DFT results

OFR2 predicts that an As_P center in Pa3P4 in I-43d (1 out of 16) (remark: doubtful: it includes the strain energy of another functional's geometry) has a substitution energy of 0.38 eV.